Computed values

When neutral O in an interstitial position in ordered In0.5Al0.5P in Pmm2 (24-atom supercell, referenced to the pure elements) is calculated with AM05 (remark: doubtful: it includes the strain energy of another functional's geometry), the defect formation energy is -2.0 eV.

When a neutral vacant As site (next to 2 Ga and 2 In) in AlAs5Ga2In2 in I-4m2 (30-atom supercell, referenced to the pure elements) is calculated with PBEsol, the defect formation energy is 2.5 eV.

When a neutral Rh-on-Ga antisite in Ga4MnRh2 in P4/mmm (28-atom supercell, referenced to the pure elements) is calculated with PBEsol, the defect formation energy is 1.3 eV.

We ran HSE06 on a neutral vacant Sr site in NiSiSr in P4/nmm (24-atom supercell, referenced to the pure elements) (remark: doubtful: it includes the strain energy of another functional's geometry) and found that its defect formation energy is 2.6 eV.

We ran r2SCAN on a neutral vacant Ir site in Ir3Y in Pm-3m (at the Ir-rich extreme) and found that its defect formation energy is 0.6 eV.

We ran r2SCAN+rVV10 on a neutral vacant Te site in HgNa2Te in Fm-3m (at the Te-rich extreme) and found that its defect formation energy is 3.2 eV.

When a neutral vacant Al site in AlBW MAB phase (at the Al-rich extreme) is calculated with r2SCAN, the defect formation energy is 0.7 eV.

We ran r2SCAN on a neutral vacant Cu site in Cd2CuS4Zn in I-42m (at the Cu-rich extreme) and found that its defect formation energy is 2.4 eV.